First-principles data

- CaLa₈Rh₄ (C2/m): r2SCAN avg. Bader vol. (Ca) 43.9 Å³, avg. Bader vol. (La) 33.4 Å³, avg. Bader vol. (Rh) 33.8 Å³
- LaNi₂Zn (Pmmn): r2SCAN magnitude of the Ni quadrupole coupling constant 21.4 MHz, highest Ni NQR frequency 10.8 MHz, Zn-site V_zz 7.33 ×10²¹ V/m², electric field gradient asymmetry η at the zinc nucleus 0.34, magnitude of the Zn quadrupole coupling constant 21.6 MHz, highest Zn NQR frequency 6.35 MHz
- Ba2CaAs2 (Cmc21): PBEsol ΔE_f -1.14 eV per atom
- Ba₂LaTaO₆ (C2/m): HSE06 calculated E_gap 5.11 eV
- Ir7Si (Fm-3m), neutral Si vacancy, 32-atom cell: PBEsol (remark: doubtful: the k-mesh, or the interpolation on it, may be too coarse) density of states within about 0.4 eV of the Fermi energy 0.871 states/eV per atom
- HfNb2Ru5B2 (Cmmm): r2SCAN avg. Bader charge (Hf) 1.74 e, avg. Bader charge (Nb) 1.31 e, avg. Bader charge (Ru) -0.75 e, avg. Bader charge (B) -0.32 e
- Rb₂LiGaF₆ (R3̄m): r2SCAN K_0 47 GPa
- Na₂UO₃ (C2/m): mBEEF (remark: doubtful: the cell isn't fully relaxed) ΔE_f -2.56 eV per atom
- K₃Nd₂ErO₆ (C2/m): r2SCAN effective mass m_n* for electrons 5° away from [101] 0.68 m0, effective mass of electrons along the crystallographic b axis 0.72 m0, effective mass m_n* for electrons 9° away from [101̄] 0.77 m0
- defect chalcopyrite CdAl2Se4 (I-4): r²SCAN+rVV10 avg. Bader charge (Cd) 0.81 e, avg. Bader charge (Al) 2.22 e, avg. Bader charge (Se) -1.32 e
- Y₅Co₂Ag₂ (P1̄): r2SCAN avg. Bader charge (Y) 1.43 e, avg. Bader charge (Co) -1.92 e, avg. Bader charge (Ag) -1.67 e
- RhPt₂Sn₂ (P3̄m1): vdW-DF3-opt1 average volume per atom 19.0 A^3/atom